DFT results

Cu2Ni3Mo2O10 (R-3m), (0001) surface, on: cation
functional: r²SCAN+U
remark: with the H2O split
H₂O adsorption energy at a metal or metalloid cation site: -1.59 eV
adsorption energy difference (H₂O minus NH₃) at a metal or metalloid cation site: 0.37 eV